First-principles data

We ran r2SCAN+rVV10 on rhombohedral ScMgBi2 [R3m] and found that its unscreened intraband plasma energy is 4.38 eV, its minimum unscreened ħω_p over polarizations is 3.44 eV, its first (lowest) plasmon energy is 14.61 eV, its α_s (opaque sample) is 52 %, its light transmittance τ_v of a 10 nm layer is 28 % and its bandwidth of hyperbolic dispersion is 0.00 eV.